Formula	Symmetry	Theory	Unscreened intraband plasma energy [eV]	Lowest principal unscreened plasma frequency [eV]	ħω of the lowest plasmon [eV]	Localised surface plasmon Q factor (−ε_1/ε_2) for 633 nm light	Total solar absorptance of an opaque surface [%]	Luminous transmittance T_lum for a 10 nm thin film [%]
rhombohedral PuSc₃S₄	R-3m, no. 166	DFT (r2SCAN)	3.82	2.39	18.51	1.0	39	61